Computed values

monoclinic Hg2Sn2SbP3 (C2); r2SCAN+rVV10; cell volume 435.0 Å³; number of formula units Z 2